Calculated properties

| compound | symmetry | functional | remark | result |
|---|---|---|---|---|
| PbMg(BO3)2 | R-3, no. 148 | r2SCAN+SOC | - | valence spin splitting 0.00 meV; valence spin splitting coefficient α 0.00 eV Å; conduction spin splitting 0.00 meV; conduction spin splitting coefficient α 0.00 eV Å |
| Y2Pt3Cu | P63/mmc, no. 194 | r2SCAN meta-GGA | - | absorption of a small sphere in water (400 to 700 nm) 12 μm²/μm³; absorption of a small sphere in water (700 to 1350 nm) 5.1 μm²/μm³ |
| ScNi5Ga7 | Imm2, no. 44 | r2SCAN meta-GGA | - | energy of formation -0.45 eV/atom |
| ZrSeS on WTe2 | - | r2SCAN+rVV10 | unreliable, as it has next to no gap | binding energy 15.83 meV/Å²; spacing 3.544 Å; interface dipole 0.228 eV |